DFT results

Calculations on La4Bi3Se [P2/c] with r2SCAN+rVV10 (remark: metallic, and in good metals electrons carry most of the heat) yield a B/G ratio of 1.77, a speed of sound (longitudinal) of 3.63 km/s, a v<sub>t</sub> of 2.06 km/s, an average sound velocity of 2.29 km/s, a Debye temperature of 210 K and a κ<sub>min</sub> of 0.41 W m⁻¹ K⁻¹.